## CsCu5AuP2 (P4/mmm)
r2SCAN results
density: 7.15 g/cm³
energy above competing phases: 84 meV/atom
cohesive energy: 3.53 eV/atom
states at Fermi level: 0.37 per eV per atom

## NaLiCl2 (P4/mmm)
HSE06 results
calculated least direct gap: 6.95 eV
calculated band gap with spin-orbit coupling: 6.91 eV

## GaS (P-6m2), S vacancy, 2g (0, 0, 0.35)
r2SCAN+rVV10 with HSE06 band edges results
zero phonon line (hole capture at charge -1): 1.67 eV
relaxation energy (hole capture at charge -1): 0.39 eV
mean phonon energy (hole capture at charge -1): 25 meV
lower bound on the Huang Rhys factor (hole capture at charge -1): 15.5
classical barrier to nonradiative capture (hole capture at charge -1): 1.05 eV
emission peak if radiative (hole capture at charge -1): 1.28 eV

## C49 ZrSi2(021)/rhombohedral TlBiS2(0001) interface
r2SCAN+rVV10 results
remark: this method failed a lab check: work of separation
work of separation: 0.41 J/m²

## Cs2Na2HgP2 (R-3m)
BLYP+D3(BJ) results
elastic constant C33: 23.37 GPa
elastic constant C44: 2.17 GPa
Poisson's ratio (Hill average): 0.396
longitudinal speed of sound in a polycrystal: 2.318 km/s
transverse speed of sound in a polycrystal: 0.963 km/s
elastic Debye temperature: 99.75 K

## MoGa5 (R-3c)
r2SCAN results
unscreened plasma energy of free electrons: 4.49 eV
least unscreened plasma energy over polarisations: 4.36 eV
lowest plasmon: 15.36 eV
sunlight absorbed by an opaque piece: 44 %
daylight through a 10 nm film: 16 %
width of hyperbolic range: 0.00 eV

## Cu2WO4 (P-1)
r2SCAN results
shear modulus: 25.1 GPa
Young's modulus: 66.1 GPa
Poisson ratio: 0.32
density: 7.10 g/cm³
hydrostatic bulk modulus: 44.1 GPa
universal anisotropy index: 2.8

## Na2CdZnF6 (Fm-3m)
r2SCAN results
lowest optical phonon at the zone centre (negative if imaginary): -140.6 cm⁻¹

## BaCa2ZnO4 (Cmcm)
r2SCAN results
energy above hull: 24 meV/atom
cohesive energy: 5.10 eV/atom
density: 4.84 g/cm³

## Na2GaMoF8 (Cmmm)
r2SCAN+U results
energy above hull: 25 meV/atom
density: 3.81 g/cm³

## Ca3SeC3 (Cmmm), +1.5% uniaxial deformation along [010], cell otherwise fixed
DSH results
calculated band gap: 1.51 eV

## Cd2HgS2Se (Cmc2_1)
LDA results
hole mass (harmonic mean over directions): 0.182 m_e

## CsRb3Gd4S8 (R-3m), using the CsRb3Gd4Se8 cell parameters
PBEsol results
bulk modulus: 26 GPa

## RbLiTeO4 (I-4)
r2SCAN results
quadrupole coupling size (Li): 0.095 MHz
highest NQR line (Li): 0.048 MHz
field gradient Vzz (Te): -0.187 ×10²¹ V/m²
field gradient's asymmetry (Te): 0.00
field gradient Vzz (O): 14.7 ×10²¹ V/m²
field gradient's asymmetry (O): 0.03

## Ca2LaSe3 (P-3m1), neutral La-on-Ca antisite defect, periodic cell with 24 atoms
PBEsol+D3(BJ) results
density of states within about 0.4 eV of the Fermi level: 0.320 states/eV per atom

## a-SiO2, O self-interstitial, average over sites, Fermi level at the valence band maximum, referenced to the O2 molecule
r2SCAN results
remark: the same calculation in HSE06 failed its lab check; a learned potential made the glass
formation energy (charge +1): 0.94 eV
formation energy (charge 0): 1.13 eV
formation energy (charge -1): 4.25 eV
formation energy (charge -2): 7.93 eV

## silicocarnotite-type Ca3Y2Si3O12
r2SCAN results
bulk modulus: 107 GPa

## Sn4Te3S2Se3 (Cm)
r2SCAN+D3(BJ) results
energy of formation: -0.33 eV per atom

## Cu2ZnB2O6 (P2_1/c)
HSE06 results
sizes of the largest moments within atomic spheres (Cu): 0.75 μB
sizes of the largest moments within atomic spheres (O): 0.14 μB

## Zn2Ge2PAs3 (C2)
PBEsol+D3(BJ) results
energy of formation: -0.10 eV per atom

## Ta4Rh (I4/m), (110) surface plane, thickness t = 10.1 Å
r2SCAN results
mean distance to the nearest neighbour: 2.727 Å
distance between the film's outermost nuclei: 8.657 Å
shortest distance between two atoms: 2.624 Å

## MgZn2WO6 (R3), In replacing Zn (3-fold site), substituted fraction x = 1/8
HSE06 results
calculated widest gap near the Fermi level: 3.460 eV
net spin moment of the cell: 1 μB
largest spin moment on one atom: 0.171 μB

## ZnInGaO4 (R3m)
r2SCAN results
electron mass (in the ab plane): 0.24 m_e
electron mass (along c): 0.23 m_e
observed: ZnInGaO4 (amorphous): electron mass = 0.34 m_e

## CaSi7N10 (Pc)
r2SCAN results
electronic permittivity: 3.87
ionic permittivity: 9.28
refractive index: 1.97
birefringence: 0.020
reflectance below the gap: 0.106
electronic polarisability: 24.9 Å³ per formula unit